Simulation summary

When monoclinic CuGaTeS (space group Cc, no. 9) is calculated with LDA, the volume of the conventional unit cell (16 atoms) is 348.4 Å³ and the volume per atom is 21.78 Å³.
When CaMg2Bi2 (space group P-3m1) is calculated with r²SCAN, the volume of the conventional unit cell is 150.4 Å³ and the number of formula units Z is 1.
We ran r²SCAN on hexagonal TiV3B8 (space group P6/mmm, no. 191) and found that its volume of the conventional unit cell is 95.16 Å³ and its number of atoms in the cell is 12.
When tetragonal V4Mn2Ir5Ru (space group I4/mmm, no. 139) is calculated with PET-OMat-S (machine-learned potential), the volume of the conventional unit cell is 338.1 Å³ and the number of atoms in the cell is 24.
We ran r2SCAN+U on triclinic iron pyroborate (Fe2B2O5) (space group P-1, no. 2) and found that its volume of the conventional unit cell (Z = 2) is 182.3 Å³ and its volume per atom is 10.13 Å³.
We ran r2SCAN+rVV10 on CuSb2 (space group Pnnm) and found that its volume of the conventional unit cell (6 atoms) is 136.6 Å³.
When hexagonal Mo4N3 (space group P6_3/mmc, no. 194) is calculated with r²SCAN, the volume of the conventional unit cell (14 atoms) is 152.3 Å³ and the volume per atom is 10.88 Å³.
When monoclinic AgGa3Al2 (space group C2/m, no. 12) is calculated with r²SCAN, the volume of the conventional unit cell (24 atoms) is 418.6 Å³ and the volume per atom is 17.44 Å³.